Compound  Space group  Functional  Result
RaHfSi₃O₉  P-6c2  r2SCAN  cell volume 406.6 Å³; number of formula units Z 2
Fe3V2O8  Cmc21  r2SCAN+U  cell volume 564.2 Å³; number of formula units Z 4
AlSiTe₃  P-31m  r2SCAN+rVV10  cell volume (Z = 2) 291.6 Å³; volume per atom 29.16 Å³
Cu3Au-type HfPt₃  -  HSE06  cell volume (4 atoms) 64.07 Å³
Cs₂PdF₄  I4/mmm  r2SCAN+rVV10  cell volume 332.5 Å³; number of formula units Z 2
CsTiVF₆  Imma  r2SCAN  cell volume (Z = 4) 588.2 Å³; volume per atom 16.34 Å³
L21 TiFe₂Sn  -  HSEsol  cell volume 206.6 Å³; number of formula units Z 4
rocksalt HfN  Fm-3m  PBE  cell volume 94.16 Å³; number of atoms in the cell 8; volume per atom 11.77 Å³